## NdTiGe (space group P4/nmm)
DFT (r2SCAN) results
Nd local moment (4f moments not included): 0.22 μB
Ti local moment (4f moments not included): 0.79 μB
Ge local moment (4f moments not included): -0.06 μB